When Zr2AuZn6 (P-3m1) is calculated with r2SCAN, the formation energy is -0.29 eV atom⁻¹.